Simulation summary

## rocksalt lithium chloride, -0.8% uniaxial strain along [001]
PBEsol results
strain energy per atom: 0.231 meV per atom
uniaxial stress σ (positive in tension): -0.451 GPa

## PdSeS [P21/c], +1% biaxial strain in the (001) plane
rev-vdW-DF2 results
strain energy per atom: 1.308 meV per atom
mean in-plane stress (negative in compression): 1.126 GPa